Computed values

AlTiPt₂ [C2/m] / DFT-r2SCAN / total spin moment per formula unit: 0.00 μB
CrVO4-type VPO₄ / DFT-r2SCAN / total spin moment per formula unit: 0.00 μB
Rb₂Se₂ [P6̄2m] / DFT-r2SCAN / total spin moment per formula unit: 0.00 μB
NiMn₃Lu₂Si₄ [C222] / DFT (LDA) (remark: another spin order may be lower) / total spin moment per formula unit: 3.83 μB
Sc2PtGe [P21/m] / DFT-r2SCAN / total spin moment per formula unit: 0.00 μB
MnAgF₆ [P2/c] / r2SCAN+U (remark: the magnetic order is undecided) / total spin moment per formula unit: 3.00 μB
FeTa₃S₆ [P6₃22] / DFT-PBE / total spin moment per formula unit: 0.45 μB
TmLuO3 [R-3] / DFT-r2SCAN (remark: 4f moments left out) / total spin moment per formula unit: 0.00 μB
Mo3Mn [Pm-3n] / DFT-r2SCAN / total spin moment per formula unit: 0.00 μB
Pb₂BO₆N [P3] / r2SCAN+rVV10 / total spin moment per formula unit: 0.00 μB
WVNa₅Se₈ [C2] / r2SCAN+rVV10 / total spin moment per formula unit: 0.00 μB
Sn₂Ba₃O₅S₂ [I4/mmm] / DFT-r2SCAN / total spin moment per formula unit: 0.00 μB